Simulation summary

formula  space group  theory  mean atomic volume [Å³/atom]
Li4SiB2  P-6m2  r²SCAN  13.9